tetragonal In$_{14}$SnBi [No. 123] by r²SCAN → reflectance (450 nm) 87 %, reflectance (550 nm) 87 %, reflectance (633 nm) 87 %, reflectance (650 nm) 87 %
orthorhombic Ca$_{2}$Be(SO$_{4}$)F$_{4}$ [No. 38] by r²SCAN+rVV10 → net moment 0.00 μB per atom
triclinic C$_{32}$H$_{26}$N$_{2}$O$_{4}$ [No. 2] by r²SCAN+rVV10 → nearest neighbours (C–H) 1.08 Å, nearest neighbours (C–O) 1.22 Å, nearest neighbours (C–C) 1.38 Å, nearest neighbours (C–N) 1.40 Å
tetragonal Hf$_{2}$ZrInC [No. 123] by r²SCAN → interband ε2 (0.5 eV) 9.9, interband ε2 (0.75 eV) 19, interband ε2 (1 eV) 19, interband ε2 (1.25 eV) 16, interband ε2 (1.5 eV) 14, interband ε2 (2 eV) 13